r²SCAN+rVV10 gives BeSe(100) covered by Rb$_{2}$PtS$_{2}$(001) an interface dipole of -3.02 eV.

r²SCAN+rVV10 predicts that o'-phosphorus pentoxide (temp. 600 K) has a frequency below which heat is carried in 100 nm grains (50%) of 129 cm-1 and a frequency below which heat is carried in 100 nm grains (90%) of 505 cm-1.

HSE06 gives Zn-site Te in wurtzite zinc oxide [P6$_{3}$mc] (1-in-18 replacement) a lattice constant a of 3.279 Å, a lattice constant c of 5.320 Å, a mean distance from the doped site to its 4 nearest neighbours of 2.324 Å and a change in volume per atom of 3.482 %.

r²SCAN predicts that a (20-3) slab of ordered Sr$_{0.75}$Ca$_{0.25}$TiO$_{3}$ [C2] has a surface ionization energy of 5.72 eV.

r²SCAN+rVV10 gives I-42d SiO2(100) on Fm-3m SrO(100) a shortest distance across of 1.59 Å.

a learned potential, on a structure that the potential relaxed and DFT didn't gives Ta$_{22}$CuSe$_{4}$ [C222] a volume by a learned potential, on a structure that it relaxed and DFT didn't of 18.16 Å³ per atom, a formation energy by a learned potential, on a structure that it relaxed and DFT didn't of -0.193 eV per atom and an energy above rivals by a learned potential, on a structure that it relaxed and DFT didn't of 52 meV per atom.

r²SCAN predicts that La2Pt3AlSi4 [P-4m2] has an absorption of a small sphere in water (400 to 700 nm) of 15 μm²/μm³ and an absorption of a small sphere in water (700 to 1350 nm) of 7.5 μm²/μm³.

revTPSS gives MnCo [P4/mmm] a magnetic moment of 0.00 μB/atom.